DFT results

Formula, Symmetry, Method, Result
Na3MnOS3, Cmc2_1, r2SCAN meta-GGA, N_V (300 K) 1.9e+20 cm⁻³; splitting between the top valence band and the next same-spin band 0.00 eV; energy distance to the opposite-spin VBM 0.28 eV
EuGeSbO6, P312, r2SCAN meta-GGA, N_V (300 K) 2.3e+20 cm⁻³; splitting between the top valence band and the next same-spin band 0.00 eV; energy distance to the opposite-spin VBM 0.34 eV
K3MgPu2O9, P-3m1, r2SCAN meta-GGA, N_V (300 K) 1.4e+20 cm⁻³; splitting between the top valence band and the next same-spin band 0.82 eV; energy distance to the opposite-spin VBM 0.96 eV
Tl6MnCl8, Fm-3m, r²SCAN+U+rVV10, N_V (300 K) 2e+19 cm⁻³; splitting between the top valence band and the next same-spin band 0.00 eV; energy distance to the opposite-spin VBM 0.15 eV
Li3Ce2PuS6, C2/m, r2SCAN meta-GGA, N_V (300 K) 1.3e+21 cm⁻³; splitting between the top valence band and the next same-spin band 0.00 eV; energy distance to the opposite-spin VBM 2.02 eV
CrBO3, R-3c, r²SCAN+U, N_V (300 K) 2.7e+20 cm⁻³; splitting between the top valence band and the next same-spin band 0.06 eV; energy distance to the opposite-spin VBM 1.11 eV
K2VBr2Cl4, I4/m, r²SCAN+U+rVV10, N_V (300 K) 7.2e+19 cm⁻³; splitting between the top valence band and the next same-spin band 0.36 eV; energy distance to the opposite-spin VBM 0.20 eV
NaMgTiCl6, C2/c, r²SCAN+U, N_V (300 K) 2.3e+20 cm⁻³; splitting between the top valence band and the next same-spin band 0.00 eV; energy distance to the opposite-spin VBM 1.69 eV
Sr3CoIrO6, C2/c, r²SCAN+U, N_V (300 K) 2.8e+20 cm⁻³; splitting between the top valence band and the next same-spin band 0.00 eV; energy distance to the opposite-spin VBM 0.01 eV
RbZnNpTe3, Cmcm, r²SCAN+rVV10, N_V (300 K) 2.7e+19 cm⁻³; splitting between the top valence band and the next same-spin band 0.00 eV; energy distance to the opposite-spin VBM 1.05 eV
CrUF6, C2/m, r²SCAN+U, N_V (300 K) 4.2e+20 cm⁻³; splitting between the top valence band and the next same-spin band 0.87 eV
NaMn2H2Si3BO11, P-1, r²SCAN+U, N_V (300 K) 2.5e+20 cm⁻³; splitting between the top valence band and the next same-spin band 0.07 eV; energy distance to the opposite-spin VBM 1.79 eV
C14H24Cu2O18, P-1, r²SCAN+rVV10, N_V (300 K) 8.2e+20 cm⁻³; splitting between the top valence band and the next same-spin band 0.15 eV; energy distance to the opposite-spin VBM 0.05 eV